{"formula": "chalcopyrite LiGaTe2", "xc": "r2SCAN+rVV10", "conventional cell volume [Å³]": 473.6, "number of formula units Z": 4}
{"formula": "Al4Co3Ru", "sg": "Im-3m", "xc": "DFT-PBE", "cell volume V [Å³]": 194.5, "number of atoms in the cell": 16}
{"formula": "Ba2PbSnO6", "sg": "Fm-3m", "xc": "DFT (r2SCAN)", "unit cell volume [Å³]": 596.9, "number of atoms in the cell": 40}
{"formula": "NaIn3Se3", "sg": "Pnnm", "xc": "r2SCAN+rVV10", "unit cell volume (28 atoms) [Å³]": 746.8}
{"formula": "PNBr2", "sg": "Cmc2_1", "xc": "PET-MAD-S 1.6+D3(BJ) (machine-learned potential)", "cell volume (Z = 4) [Å³]": 434.5, "volume per atom [Å³]": 27.16}
{"formula": "Tl2InGaTe4", "sg": "I-42m", "xc": "r2SCAN+rVV10", "cell volume [Å³]": 508.2, "number of formula units Z": 2, "volume per atom [Å³]": 31.76}
{"formula": "Sn2Si3Ge5", "sg": "C2", "xc": "DFT-PBEsol", "volume of the unit cell (20 atoms) [Å³]": 476.3}
{"formula": "LiTl2MnI6", "sg": "P-1", "xc": "r2SCAN+U+rVV10", "unit-cell volume (Z = 1) [Å³]": 354.2}
{"formula": "Ta3ZrC4", "sg": "Pmmm", "xc": "SOGGA", "cell volume V [Å³]": 90.15, "number of formula units Z": 1, "volume per atom [Å³]": 11.27}
{"formula": "ordered In0.25Ga0.75Sb", "sg": "Amm2", "xc": "PET-OMat-S (machine-learned potential)", "conventional cell volume [Å³]": 506.6, "number of atoms in the cell": 16, "volume per atom [Å³]": 31.66}
{"formula": "Ba2TiPdO6", "sg": "Fm-3m", "xc": "rSCAN", "unit-cell volume [Å³]": 512.3, "number of formula units Z": 4, "volume per atom [Å³]": 12.81}
{"formula": "ordered K0.5Na0.5BaB6Se", "sg": "I-4m2", "xc": "DFT (r2SCAN)", "unit cell volume [Å³]": 545.0, "number of atoms in the cell": 36, "volume per atom [Å³]": 15.14}
{"formula": "TiMn2Pt4Ga", "sg": "Cmmm", "xc": "DFT-PBE", "unit-cell volume (16 atoms) [Å³]": 239.0}
{"formula": "C6H10Cl4N4Pt", "sg": "P-1", "xc": "r2SCAN+rVV10", "volume of the unit cell (Z = 1) [Å³]": 303.7}
{"formula": "ScPd5Te", "sg": "P4/mmm", "xc": "DFT (r2SCAN)", "cell volume [Å³]": 122.1, "number of formula units Z": 1}
{"formula": "Sn2CuIn", "sg": "P4/mmm", "xc": "r2SCAN+rVV10", "cell volume V [Å³]": 89.06, "number of atoms in the cell": 4}
{"formula": "Hg5MgS4Te2", "sg": "P3m1", "xc": "hybrid DFT (HSE06)", "cell volume (Z = 1) [Å³]": 340.4}
{"formula": "In4Se3S2", "sg": "C2/m", "xc": "r2SCAN+rVV10", "conventional cell volume (Z = 2) [Å³]": 438.3}
{"formula": "Ti2RuAl", "sg": "P4/mmm", "xc": "DFT-PBEsol", "unit cell volume [Å³]": 59.60, "number of atoms in the cell": 4, "volume per atom [Å³]": 14.90}
{"formula": "MnRuAl", "sg": "Cmmm", "xc": "DFT-PBE", "cell volume V [Å³]": 160.3, "number of atoms in the cell": 12, "volume per atom [Å³]": 13.36}
{"formula": "Ta", "sg": "Im-3m", "xc": "DFT-PBE", "cell volume V [Å³]": 36.39, "number of atoms in the cell": 2, "volume per atom [Å³]": 18.20}
{"formula": "HoNiSb2", "sg": "P4/nmm", "xc": "DFT (r2SCAN)", "unit-cell volume (8 atoms) [Å³]": 175.0}
{"formula": "Al48ZrGe11O96", "sg": "C2/m", "xc": "DFT (r2SCAN)", "unit cell volume [Å³]": 3108, "number of formula units Z": 2, "volume per atom [Å³]": 9.960}
{"formula": "Co2AlB2", "sg": "Cmmm", "xc": "DFT (r2SCAN)", "cell volume V [Å³]": 88.40, "number of formula units Z": 2}
{"formula": "Sc2SiTe", "sg": "R-3m", "xc": "PET-OMat-S (machine-learned potential)", "unit cell volume (hexagonal axes, Z = 3) [Å³]": 277.7}
{"formula": "Ca2YO3", "sg": "Immm", "xc": "DFT (r2SCAN)", "unit-cell volume (12 atoms) [Å³]": 164.3}
{"formula": "Ag2Se", "sg": "P2_12_12_1", "xc": "DFT (r2SCAN)", "cell volume [Å³]": 241.3, "number of formula units Z": 4, "volume per atom [Å³]": 20.11}
{"formula": "MnFeRhGe", "sg": "F-43m", "xc": "DFT (r2SCAN)", "cell volume V [Å³]": 202.2, "number of atoms in the cell": 16}
{"formula": "Sr2MnZnO2Se2", "sg": "P3m1", "xc": "DFT (r2SCAN)", "unit-cell volume [Å³]": 169.7, "number of atoms in the cell": 8}
{"formula": "Hg3BeSeTe3", "sg": "Pmm2", "xc": "DFT (r2SCAN)", "unit cell volume (8 atoms) [Å³]": 242.9}
{"formula": "Ge3Sn3S4Se2", "sg": "P3m1", "xc": "DFT (LDA)", "volume of the conventional unit cell [Å³]": 261.1, "number of atoms in the cell": 12, "volume per atom [Å³]": 21.76}
{"formula": "HfZrNb2O8", "sg": "C222", "xc": "SevenNet-0 (machine-learned potential)", "unit cell volume (24 atoms) [Å³]": 335.0, "volume per atom [Å³]": 13.96}